First-principles data

Within r2SCAN, Li$_{8}$BaAg$_{4}$ [I4/mmm, #139] is found to have a cell volume V (Z = 2) of 523.9 Å³ and a volume per atom of 20.15 Å³.
Within r2SCAN, Co$_{3}$NiGa$_{4}$ [P4/mmm, #123] is found to have a cell volume V (8 atoms) of 94.08 Å³.